Within r²SCAN+rVV10, LiHg$_{2}$Cl$_{5}$ (space group P1) is found to have a volume of the conventional unit cell of 196.6 Å³ and a number of atoms in the cell of 8.